## MgCo4Si6 (I-42m)
r²SCAN results
hull distance: 81 meV per atom
cohesive energy: 4.75 eV/atom
Fermi-level density of states: 0.18 per eV per atom
Sommerfeld parameter γ from the bare DOS at E_F: 4.7 mJ/(mol K²)
crystal density: 4.95 g/cm3

## Ca₂Pt₂Zn₃ (C2/m)
r²SCAN results
hull distance: 28 meV per atom
cohesive energy: 3.58 eV/atom
Fermi-level density of states: 0.45 per eV per atom
Sommerfeld parameter γ from the bare DOS at E_F: 7.42 mJ/(mol K²)
crystal density: 8.07 g/cm3
formation energy E_f calculated with spin–orbit coupling (SOC): -0.711 eV/atom

## RuGe (Pnma)
r²SCAN results
hull distance: 56 meV per atom
cohesive energy: 5.30 eV/atom
Fermi-level density of states: 0.75 per eV per atom
Sommerfeld parameter γ from the bare DOS at E_F: 3.54 mJ/(mol K²)
crystal density: 9.81 g/cm3

## YMnC₂ (Amm2)
r²SCAN results
hull distance: 0.0 meV per atom
cohesive energy: 6.00 eV/atom
Fermi-level density of states: 0.30 per eV per atom
Sommerfeld parameter γ from the bare DOS at E_F: 2.80 mJ/(mol K²)
crystal density: 5.45 g/cm3

## BiInS₂ (C2/c)
r2SCAN+rVV10 results
hull distance: 43 meV per atom
cohesive energy: 3.38 eV/atom
Fermi-level density of states: 0.14 per eV per atom
Sommerfeld parameter γ from the bare DOS at E_F: 1.28 mJ/(mol K²)
crystal density: 6.45 g/cm3
formation energy E_f calculated with spin–orbit coupling (SOC): -0.524 eV/atom

## RhPd₃ (Pm3̄m)
r²SCAN results
hull distance: 83 meV per atom
cohesive energy: 4.35 eV/atom
Fermi-level density of states: 1.34 per eV per atom
Sommerfeld parameter γ from the bare DOS at E_F: 12.60 mJ/(mol K²)
crystal density: 11.87 g/cm3

## La₆CoIr (R3̄)
r²SCAN results
hull distance: 64 meV per atom
cohesive energy: 4.66 eV/atom
Fermi-level density of states: 0.87 per eV per atom
Sommerfeld parameter γ from the bare DOS at E_F: 16.48 mJ/(mol K²)
crystal density: 6.57 g/cm3
formation energy E_f calculated with spin–orbit coupling (SOC): -0.223 eV/atom

## BaNi₅InP₂ (P4/mmm)
r²SCAN results
hull distance: 11 meV per atom
cohesive energy: 4.42 eV/atom
Fermi-level density of states: 0.59 per eV per atom
Sommerfeld parameter γ from the bare DOS at E_F: 12.60 mJ/(mol K²)
crystal density: 7.08 g/cm3

## Ti2MoSi (P4/mmm)
r²SCAN results
hull distance: 57 meV per atom
cohesive energy: 5.44 eV/atom
Fermi-level density of states: 0.38 per eV per atom
Sommerfeld parameter γ from the bare DOS at E_F: 3.56 mJ/(mol K²)
crystal density: 6.10 g/cm3

## TmRu3B2 (P6/mmm)
r²SCAN results
hull distance: 28 meV per atom
Fermi-level density of states: 0.59 per eV per atom
Sommerfeld parameter γ from the bare DOS at E_F: 8.34 mJ/(mol K²)
crystal density: 10.61 g/cm3

## CaMg₂Cu₂Sn₂ (R3̄m)
r²SCAN results
hull distance: 58 meV per atom
cohesive energy: 3.14 eV/atom
Fermi-level density of states: 0.21 per eV per atom
Sommerfeld parameter γ from the bare DOS at E_F: 3.43 mJ/(mol K²)
crystal density: 5.04 g/cm3
formation energy E_f calculated with spin–orbit coupling (SOC): -0.308 eV/atom

## LaMg6Sn6 (Immm)
r²SCAN results
hull distance: 108 meV per atom
cohesive energy: 2.84 eV/atom
Fermi-level density of states: 0.34 per eV per atom
Sommerfeld parameter γ from the bare DOS at E_F: 10.4 mJ/(mol K²)
crystal density: 5.10 g/cm3
formation energy E_f calculated with spin–orbit coupling (SOC): -0.246 eV/atom